First-principles data

Crystal  Space group  Functional  Result
PbV$_2$O$_6$ (lead(II) metavanadate)  No. 60  DFT-r2SCAN  unit cell volume 450.0 Å³; number of formula units Z 4
CdSb2  I4122  DFT-r2SCAN  unit cell volume (12 atoms) 385.2 Å³; volume per atom 32.10 Å³
SiGe  No. 8  CHGNet 0.3.0 (machine-learned potential)  unit cell volume 530.0 Å³; number of formula units Z 12
Al$_2$Mn$_3$VC$_2$  No. 194  DFT-PBEsol  unit cell volume 341.4 Å³; number of atoms in the cell 32